Formula  Symmetry  Theory  Result
orthorhombic C2H3P5O2  P212121  LDA  unit cell volume 681.7 Å³; number of formula units Z 4; volume per atom 14.20 Å³
tetragonal MnFe4Al3  P4/mmm  PET-OMat-S (machine-learned potential)  unit-cell volume (8 atoms) 92.64 Å³
In4ScAlN6  P3m1  PET-OMat-S (machine-learned potential)  unit cell volume 178.9 Å³; number of atoms in the cell 12; volume per atom 14.91 Å³
BaHgO2  P6322  r²SCAN+rVV10  volume of the conventional unit cell (Z = 6) 498.0 Å³
triclinic NiNbF8  P-1  r²SCAN+U+rVV10  unit cell volume (Z = 4) 506.8 Å³
NbMo6  R-3m  r2SCAN  volume of the conventional unit cell (hexagonal axes, Z = 3) 335.3 Å³; volume per atom 15.96 Å³
monoclinic Pb6C5  C2/m  PBEsol  volume of the unit cell (22 atoms) 386.9 Å³; volume per atom 17.59 Å³
triclinic LiSe5S3  P1  LDA  volume of the conventional unit cell (9 atoms) 194.1 Å³
monoclinic CoPt7Ge2  Cm  r2SCAN  volume of the unit cell 317.1 Å³; number of atoms in the cell 20
trigonal Li3Ni4Ge2  P-3m1  r2SCAN  volume of the unit cell 102.3 Å³; number of atoms in the cell 9
cubic BaZrO3  Pm-3m  PET-MAD-S 1.6+D3(BJ) (machine-learned potential)  volume of the unit cell (5 atoms) 73.59 Å³
tetragonal PrAgOSe  P4/nmm  HSE06  unit cell volume 158.5 Å³; number of atoms in the cell 8; volume per atom 19.81 Å³
tetragonal Tl2BaHfTe4  I-42m  HSEsol  volume of the unit cell (Z = 2) 566.6 Å³
rhombohedral PbGe2I6  R-3m  HSE06+D3  unit cell volume (hexagonal axes) 965.5 Å³; number of atoms in the cell 27
rhombohedral AgSb2Te4  R-3m  r²SCAN+D3(BJ)  volume of the conventional unit cell (hexagonal axes, Z = 3) 626.0 Å³; volume per atom 29.81 Å³
rhombohedral NiPd7Al8  R3  PBEsol  cell volume (hexagonal axes, 48 atoms) 672.6 Å³
monoclinic Hf2Zr4C3N3  Cm  r2SCAN  volume of the unit cell (24 atoms) 297.4 Å³
AgGa2Si2As5  C2  r2SCAN  conventional cell volume (Z = 2) 448.6 Å³; volume per atom 22.43 Å³
tetragonal Mg4Si  P4/nmm  r2SCAN  conventional cell volume (Z = 2) 220.1 Å³
cubic MnRhAgSn  F-43m  MACE-MPA-0 (machine-learned potential)  conventional cell volume 269.1 Å³; number of formula units Z 4; volume per atom 16.82 Å³
IrPt5Ge3  I-4m2  r2SCAN  cell volume V (18 atoms) 293.6 Å³
tetragonal ScSiO  P4/nmm  r2SCAN  cell volume (6 atoms) 89.70 Å³
tetragonal Rh2MgIn  P4/mmm  r2SCAN  unit cell volume 62.39 Å³; number of atoms in the cell 4; volume per atom 15.60 Å³
4H-Ge  P63/mmc  LDA  unit cell volume (8 atoms) 174.5 Å³
orthorhombic LaCu4Al  Cmmm  r2SCAN  unit cell volume 194.5 Å³; number of atoms in the cell 12
hexagonal SrZn2Pd3  P6/mmm  r²SCAN+SOC  volume of the unit cell 109.4 Å³; number of formula units Z 1
Cr2RuSb6  P21/c  r²SCAN+rVV10  unit-cell volume (36 atoms) 801.4 Å³
Ti5PdSb2  I4/mcm  PBEsol  volume of the conventional unit cell 554.0 Å³; number of formula units Z 4; volume per atom 17.31 Å³
Zr2TiN2  C2/m  r2SCAN  unit cell volume 270.3 Å³; number of atoms in the cell 20
orthorhombic HfZr3S8  C222  LDA  unit cell volume (24 atoms) 529.2 Å³; volume per atom 22.05 Å³
hexagonal GaTe  -  r²SCAN+rVV10  unit cell volume 243.4 Å³; number of atoms in the cell 8
tetragonal GeHf5N8  I-4  r2SCAN  unit cell volume (Z = 2) 365.8 Å³